Computed values

With SevenNet-0 (machine-learned potential), we obtain for Ba2SrRu3O9 (space group R-3m) (remark: doubtful: the cell and its end members may not have kept one structure) an energy of mixing from BaRuO3 and SrRuO3 in the R-3m structure of 4.392 meV/atom.